First-principles data

* orthorhombic Pd2Sc7Te2 [Imm2]: PBEsol volume of the unit cell 478.6 Å³, number of atoms in the cell 22, volume per atom 21.76 Å³
* rhombohedral Ag2Cl6RbY [R-3]: HSE06 unit cell volume (hexagonal axes, Z = 3) 975.1 Å³, volume per atom 32.50 Å³
* tetragonal Cd2CuGaSe4 [I-4]: OFR2 volume of the conventional unit cell 393.9 Å³, number of atoms in the cell 16
* CoSn2 [I4/mcm]: r2SCAN cell volume V (12 atoms) 217.7 Å³
* trigonal BaKPtRa [P3m1]: r²SCAN+rVV10 volume of the unit cell 211.1 Å³, number of formula units Z 1
* TiNbSb [P4/nmm]: HSE06 volume of the unit cell (Z = 2) 109.9 Å³
* rhombohedral Br6KOs [R-3m]: r²SCAN+rVV10 conventional cell volume (hexagonal axes, Z = 3) 736.8 Å³
* CsCl-type SbY: PET-OMat-S (machine-learned potential) unit cell volume 55.01 Å³, number of formula units Z 1
* orthorhombic Bi2SSe2 [Pnma]: r²SCAN+D4 unit cell volume (Z = 4) 556.8 Å³
* monoclinic Ga14MgN16Tc [Cm]: r2SCAN volume of the conventional unit cell 739.8 Å³, number of formula units Z 2, volume per atom 11.56 Å³
* hexagonal CuGe2Mg4Pt [P-6m2]: BEEF-vdW unit cell volume (8 atoms) 146.9 Å³
* tetragonal AsB2P [I-42d]: r2SCAN cell volume V (16 atoms) 201.9 Å³, volume per atom 12.62 Å³
* hexagonal MgO2Zn [P-6m2]: r2SCAN volume of the conventional unit cell 44.63 Å³, number of formula units Z 1, volume per atom 11.16 Å³
* orthorhombic AlB7P8 [Fmm2]: r²SCAN+D3(BJ) volume of the conventional unit cell (Z = 4) 1090 Å³
* trigonal AlGeS3 [P-31m]: PET-MAD-S 1.6+D3(BJ) (machine-learned potential) conventional cell volume 198.8 Å³, number of formula units Z 2, volume per atom 19.88 Å³
* monoclinic CoSiZn [P21/m]: r2SCAN cell volume 80.69 Å³, number of atoms in the cell 6
* rhombohedral As3Ga2In2Sb [R3m]: PBEsol volume of the unit cell (hexagonal axes) 645.5 Å³, number of formula units Z 3
* SnSi3O8 [Immm]: PBEsol unit cell volume (24 atoms) 214.6 Å³
* monoclinic Mg4Mo2O9 [C2/c]: r²SCAN+U cell volume V (60 atoms) 638.4 Å³, volume per atom 10.64 Å³
* orthorhombic Ir2Mn [Cmcm]: SevenNet-0 (machine-learned potential) (remark: not the ground state) unit cell volume 164.8 Å³, number of formula units Z 4, volume per atom 13.74 Å³
* rhombohedral O10Pu4Zr [R-3m]: r2SCAN volume of the conventional unit cell (hexagonal axes) 572.4 Å³, number of formula units Z 3
* tetragonal LaPt4 [I4/mmm]: LDA+SOC unit cell volume (Z = 2) 182.3 Å³, volume per atom 18.23 Å³
* Sc2Si2Se7 [C2/m]: AM05 volume of the conventional unit cell 564.9 Å³, number of atoms in the cell 22
* cubic C3Hf3NTi [Pm-3m]: r2SCAN cell volume V (Z = 1) 93.76 Å³
* tetragonal Al2CuZr2 [P4/mbm]: PBEsol conventional cell volume (10 atoms) 177.2 Å³
* tetragonal Ge10Os4Y5 [P4/mbm]: r2SCAN unit cell volume (38 atoms) 733.4 Å³
* monoclinic As2Be2BiGe2P [C2]: PBEsol unit cell volume 330.5 Å³, number of formula units Z 2
* orthorhombic HgPb2SSe2 [Cmc21]: PBEsol unit cell volume 650.7 Å³, number of atoms in the cell 24
* CuPt-type As2GaIn: MACE-MPA-0 (machine-learned potential) cell volume V (hexagonal axes) 321.9 Å³, number of atoms in the cell 12
* ThCr2Si2-type As2BaRu2 [I4/mmm]: SevenNet-l3i5 (machine-learned potential) unit-cell volume 219.1 Å³, number of formula units Z 2
* orthorhombic BaGe2: r2SCAN cell volume 735.4 Å³, number of formula units Z 8
* TiSn2O6 [P312]: PBEsol unit cell volume (Z = 1) 102.5 Å³